{"formula": "hexagonal Ta2Fe3Co", "sg": "P63/mmc, hexagonal", "xc": "DFT (r2SCAN)", "volume [Å^3/atom]": 13.3}
{"formula": "monoclinic Ba4TeSeS2", "sg": "P2/m, monoclinic", "case": "T/K = 600", "xc": "r2SCAN+rVV10", "Λ_median of heat-carrying phonons [nm]": 18, "median v_g (heat carriers) [km/s]": 1.8, "median lifetime of heat-carrying phonons [ps]": 10}
{"formula": "rhombohedral TbAgS2", "sg": "R-3m, rhombohedral", "xc": "MACE-MPA-0 (machine-learned potential)", "volume [Å^3/atom]": 21.8}
{"formula": "monoclinic Mn3ZnS2Te2", "sg": "Pm, monoclinic", "xc": "DFT (PBEsol)", "volume [Å^3/atom]": 22.9}
{"formula": "La4ZnSe2S", "sg": "P2/m", "xc": "r2SCAN+rVV10", "real part of the relative permittivity at 633 nm": -2.8, "ε_2 at 633 nm": 5.7}
{"formula": "CsFeO2", "sg": "Fd-3m", "xc": "r2SCAN+U", "electron density-of-states effective mass [m0]": 20, "effective DOS N_c (T = 300 K) [cm⁻³]": 2.2e+21, "CB1–CB2 separation within the CBM spin channel [eV]": 0.03, "effective mass of holes [m0]": 5.9, "DOS effective mass m*_DOS (holes) [m0]": 14, "effective density of states for holes at T = 300 K [cm⁻³]": 1.4e+21}
{"formula": "rhombohedral YTlS2", "sg": "R-3m, rhombohedral", "case": "same cell size and shape as YTlSe2", "xc": "DFT (PBEsol)", "remark": "without LO-TO splitting", "top zone-centre optical mode [cm^-1]": 240}
{"formula": "trigonal BaDyIO6", "sg": "P312, trigonal", "xc": "DFT (r2SCAN)", "V_zz(Ba) [×10²¹ V/m²]": -6.76, "electric field gradient asymmetry η at the barium nucleus": 0.00, "Ba quadrupolar coupling magnitude [MHz]": 38.6, "highest zero-field quadrupole resonance frequency of the Ba nuclei [MHz]": 19.3}
{"formula": "La2MnCo3P4", "sg": "P-4m2", "xc": "SCAN+rVV10", "volume [Å^3/atom]": 14.8}
{"formula": "Rh (001)/Ga2O3 (01−12) (corundum type) stack", "xc": "r2SCAN+rVV10 with HSE06 band edges", "electron barrier height [eV]": 1.57}
{"formula": "orthorhombic Sn2Ge3Si3", "sg": "Amm2, orthorhombic", "xc": "SevenNet-l3i5 (machine-learned potential)", "elastic-constant Debye temperature T_D [K]": 275.4}
{"formula": "cubic Ca5Pd6Si6", "sg": "Im-3m, cubic", "xc": "DFT (r2SCAN)", "C11 [GPa]": 163, "C12 [GPa]": 47.9, "C44 [GPa]": 47.3}